Compound & Symmetry & Method & Result \\
\hline
BeRuFe$_{3}$V$_{2}$Si & Pmm2, #25 & DFT-r2SCAN & unit cell volume 87.76 Å³; number of formula units Z 1 \\
Y$_{4}$AsBi$_{2}$Sb & Cmmm, #65 & DFT-PBEsol & unit cell volume 451.6 Å³; number of formula units Z 2 \\
CrTe$_{2}$ (chromium ditelluride) & P6$_{3}$mc, #186 & r²SCAN+rVV10 & conventional cell volume 158.1 Å³; number of atoms in the cell 6 \\
CoIrGeSi & P2$_{1}$, #4 & MACE-MPA-0 (machine-learned potential) & conventional cell volume (Z = 2) 104.9 Å³ \\